Bi2InTe4 in R-3m
functional: r2SCAN+rVV10, harmonic, at constant volume
harmonic heat capacity at 298 K by r2SCAN: 172.2 J/(mol K)

cubic barium tin oxide (BaSnO3) in Pm$\bar{3}$m
functional: r2SCAN, harmonic, at constant volume
harmonic heat capacity at 298 K by r2SCAN: 103.0 J/(mol K)